Calculated properties

When layered LiCoO2 (R-3m) (at 3 GPa) is calculated with GW (G₀W₀@PBEsol), the calculated smallest direct gap is 1.936 eV.
When fcc Ca (Fm-3m) (-1% biaxial strain in the (111) plane) is calculated with PBE+D4, the resistivity times mean free path, ρλ (in the basal plane) is 12.09 10⁻¹⁶ Ω m² and the resistivity times mean free path, ρλ (along c) is 12.97 10⁻¹⁶ Ω m².